formula, space group, functional, ρ_ph(300 K) with SOC [uOhm cm], "electron MFP at 300 K, SOC included [nm]"
CoPtBe2, Fm-3m, "phonons alone in PBEsol, at 300 K, with spin-orbit coupling", 3.27, 29.1